Simulation summary

* rhombohedral Ga1 S3 Sb3 Se3 [R3]: SevenNet-l3i5 (machine-learned potential) (remark: doubtful: it relaxed to a cell whose proportions differ from the given one's by over 8%) heat of formation -0.26 eV per atom